DFT results

Task: estimate the PBEsol+DMFT result for Hf3Ta3Zr2V [R3].
Answer: γ_el 28.764 mJ/(mol K²)

Q: What does PBEsol+DMFT give for MnAl6 [Cmcm] (-0.75% uniaxial strain along [001])?
A: The γ_el is 5.397 mJ/(mol K²).

Q: What does DFT-r2SCAN give for Pt2CuIn [P4/mmm]?
A: The E_above_hull is 9 meV per atom, the cohesive energy per atom is 4.84 eV atom⁻¹, the DOS at the Fermi level is 0.26 per eV per atom, the γ_bare is 2.40 mJ/(mol K²), the mass per unit volume is 15.31 g/cm^3 and the formation enthalpy with spin-orbit coupling is -0.401 eV atom⁻¹.

Q: What does DFT-r2SCAN give for Mg₄Pd₃In₈ [P4̄m2]?
A: The E_above_hull is 64 meV per atom, the cohesive energy per atom is 2.86 eV atom⁻¹, the DOS at the Fermi level is 0.36 per eV per atom, the γ_bare is 12.6 mJ/(mol K²) and the mass per unit volume is 6.84 g/cm^3.

Q: What does PBEsol+DMFT give for WNbAl10 [P312]?
A: The γ_el is 6.04 mJ/(mol K²).

Q: What does DFT-r2SCAN give for LaRhIr₂ [R3̄m]?
A: The E_above_hull is 0.0 meV per atom, the cohesive energy per atom is 6.51 eV atom⁻¹, the DOS at the Fermi level is 0.93 per eV per atom, the γ_bare is 8.76 mJ/(mol K²), the mass per unit volume is 14.17 g/cm^3 and the formation enthalpy with spin-orbit coupling is -0.612 eV atom⁻¹.

Task: estimate the DFT-r2SCAN result for Bi₂MnPtO₈ [Cmmm].
Answer: E_above_hull 176 meV per atom, cohesive energy per atom 4.11 eV atom⁻¹, DOS at the Fermi level 0.22 per eV per atom, γ_bare 6.2 mJ/(mol K²), mass per unit volume 8.84 g/cm^3 and formation enthalpy with spin-orbit coupling -1.016 eV atom⁻¹

Q: What does DFT-r2SCAN give for Zr₆CN₅ [C2/m]?
A: The E_above_hull is 1 meV per atom, the cohesive energy per atom is 7.29 eV atom⁻¹, the DOS at the Fermi level is 0.27 per eV per atom, the γ_bare is 7.7 mJ/(mol K²) and the mass per unit volume is 7.12 g/cm^3.

Q: What does DFT-r2SCAN give for Sr₂YPt₄Ga₃ [P4̄m2]?
A: The E_above_hull is 55 meV per atom, the cohesive energy per atom is 4.86 eV atom⁻¹, the DOS at the Fermi level is 0.55 per eV per atom, the γ_bare is 12.9 mJ/(mol K²), the mass per unit volume is 9.80 g/cm^3 and the formation enthalpy with spin-orbit coupling is -0.938 eV atom⁻¹.

Task: estimate the r2SCAN+rVV10 result for amorphous In₀.₉₅Sn₀.₀₅O₁.₅₂₅ (remark: a learned potential made the glass).
Answer: vibrational entropy at room temperature 2.71 k_B per atom and zero point energy E_ZP 60.0 meV per atom

Task: estimate the PBEsol+DMFT result for Cs2Ni4Se3S [Amm2].
Answer: γ_el 47.91 mJ/(mol K²)

Task: estimate the DFT-r2SCAN result for CrRu₃Si₂ [P4/mmm].
Answer: E_above_hull 97 meV per atom, cohesive energy per atom 5.75 eV atom⁻¹, DOS at the Fermi level 0.40 per eV per atom, γ_bare 5.70 mJ/(mol K²) and mass per unit volume 8.97 g/cm^3